Simulation summary

Task: estimate the r2SCAN+rVV10 result for amorphous Al56Ca44 oxynitride with 14% N (remark: a learned potential made the glass).
Answer: density 2.973 g/cm³, Young's modulus (Y) 104.093 GPa, average cation coordination 4.876, average bond distance 2.111 angstrom and formation energy E_f -2.976 eV per atom

Q: What does r2SCANh give for Ge23O44(AsO4) (C2)?
A: The density is 4.25 g/cm³.

Q: What does DFT-r2SCAN give for Fe3Co4Si (R-3m)?
A: The density is 7.98 g/cm³, the energy above the lowest-energy combination of other phases is 12 meV per atom, the cohesive energy (E_coh) is 5.00 eV per atom and the total density of states (TDOS) at EF is 0.25 per eV per atom.

Q: What does DFT-r2SCAN give for Al2Tc3Si4 (#5)?
A: The density is 6.44 g/cm³, the energy above the lowest-energy combination of other phases is 81 meV per atom, the cohesive energy (E_coh) is 5.50 eV per atom and the total density of states (TDOS) at EF is 0.35 per eV per atom.

Q: What does DFT-r2SCAN give for Pd4Ba2As3P (#115)?
A: The density is 7.64 g/cm³.

Task: estimate the DFT-r2SCAN result for ZnSc4S2 (#63).
Answer: density 3.75 g/cm³, energy above the lowest-energy combination of other phases 8 meV per atom, cohesive energy (E_coh) 4.69 eV per atom and total density of states (TDOS) at EF 0.73 per eV per atom

Q: What does DFT-r2SCAN give for Pd8PbH4 (I4/mmm)?
A: The density is 11.64 g/cm³, the energy above the lowest-energy combination of other phases is 8 meV per atom, the cohesive energy (E_coh) is 3.62 eV per atom and the total density of states (TDOS) at EF is 0.39 per eV per atom.

Task: estimate the r2SCAN+rVV10 result for HfMg2As (#6).
Answer: density 5.90 g/cm³, energy above the lowest-energy combination of other phases 101 meV per atom, cohesive energy (E_coh) 3.84 eV per atom and total density of states (TDOS) at EF 0.35 per eV per atom

Task: estimate the r2SCAN+rVV10 result for beta-CdP2 (#96).
Answer: density 4.18 g/cm³, energy above the lowest-energy combination of other phases -30 meV per atom and cohesive energy (E_coh) 2.98 eV per atom
Measurements on CdP2 (α, Pna21) find a density of 4.19 g/cm³ (single crystal, directly measured density).

Task: estimate the r2SCAN+D3 result for Li2H (#166).
Answer: density 0.74 g/cm³, energy above the lowest-energy combination of other phases 55 meV per atom and total density of states (TDOS) at EF 0.16 per eV per atom

Q: What does DFT-r2SCAN give for amorphous Fe53Co33Y14 (remark: a learned potential made the glass)?
A: The density is 7.20 g/cm³.

Q: What does DFT-r2SCAN give for Mo2BGa (#194)?
A: The density is 8.364 g/cm³, the average nearest-neighbor distance ⟨dNN⟩ is 2.296 angstrom, the lattice parameter a is 3.136 angstrom, the lattice parameter c is 12.70 angstrom and the average of the 6 shortest interatomic distances from the Ga site is 2.688 angstrom.